Calculated properties

| Crystal | Space group | Theory | Result |
|---|---|---|---|
| Th3P4-type La3Se4 | - | BLYP | conventional cell volume (Z = 4) 807.0 Å³; volume per atom 28.82 Å³ |
| Cd1 Ge1 P2 | Pna2_1 | r²SCAN+D4 | unit cell volume (Z = 4) 356.0 Å³ |
| Sn4SiGe5 | Imm2 | DFT-r2SCAN | unit-cell volume (20 atoms) 543.6 Å³ |
| matlockite-type TbOCl | - | DFT-r2SCAN | cell volume V (Z = 2) 103.0 Å³ |
| Bi2 Cd1 Hf1 O6 | R3 | DFT-r2SCAN | conventional cell volume (hexagonal axes, 30 atoms) 441.6 Å³ |
| O6 Pb1 Sr1 Ti2 | Amm2 | SevenNet-l3i5 (machine-learned potential) | unit cell volume 253.6 Å³; number of formula units Z 2; volume per atom 12.68 Å³ |
| Ge3 V4 Zn1 | I4/mcm | DFT-r2SCAN | unit-cell volume (Z = 4) 456.0 Å³; volume per atom 14.25 Å³ |
| Ga1 In2 N3 | P-3m1 | RPBE+D3 | unit cell volume 70.67 Å³; number of formula units Z 1; volume per atom 11.78 Å³ |
| Hf3 Rh2 Zr1 | P4/mmm | PET-OMAD-S (machine-learned potential) | cell volume V 110.5 Å³; number of formula units Z 1 |
| LiV2O4 | P21 | r²SCAN+U | volume of the unit cell (14 atoms) 146.2 Å³; volume per atom 10.44 Å³ |
| ZnLa2 | Cmcm | DFT-r2SCAN | unit cell volume (Z = 4) 363.2 Å³; volume per atom 30.27 Å³ |
| Co1 Cu1 Ga3 | P4mm | DFT-r2SCAN | cell volume 69.40 Å³; number of atoms in the cell 5 |
| vacancy-ordered double perovskite Cs2ZrBr6 | Fm-3m | DFT-PBEsol | cell volume 1258 Å³; number of formula units Z 4; volume per atom 34.95 Å³ |
| Li2Cr3PaN6 | C2/m | DFT-r2SCAN | cell volume V 235.0 Å³; number of atoms in the cell 24; volume per atom 9.790 Å³ |
| C3 Hf1 V1 W1 | P3m1 | DFT-PBE | unit cell volume 63.79 Å³; number of atoms in the cell 6 |
| SnPbSi3Ge5 | P1 | GFN1-xTB (tight binding) | unit cell volume 254.2 Å³; number of formula units Z 1 |
| Mo2 O8 Zr1 | P-3m1 | HSE06+D3 | unit cell volume (11 atoms) 180.5 Å³ |
| Mo1 Rh1 Zr6 | I4/mmm | DFT-r2SCAN | volume of the unit cell (16 atoms) 328.3 Å³ |
| Co2 La2 Si1 | R-3m | r²SCAN+rVV10 | cell volume (hexagonal axes, 15 atoms) 341.7 Å³ |
| C1 Na4 O3 Te2 | P-6m2 | DFT-r2SCAN | volume of the conventional unit cell 209.7 Å³; number of atoms in the cell 10 |
| Ca5 Sn3 | I4/mcm | DFT-r2SCAN | unit cell volume 983.0 Å³; number of atoms in the cell 32 |
| Ag1 Ba1 H1 O1 | P4/nmm | DFT-r2SCAN | cell volume 128.6 Å³; number of atoms in the cell 8 |
| Pd1 Ru1 Ta2 | P4/mmm | DFT-r2SCAN | unit cell volume 64.04 Å³; number of atoms in the cell 4 |
| Au2 Ir2 Ni1 | R-3m | PET-OMat-S (machine-learned potential) | unit cell volume (hexagonal axes) 227.4 Å³; number of formula units Z 3 |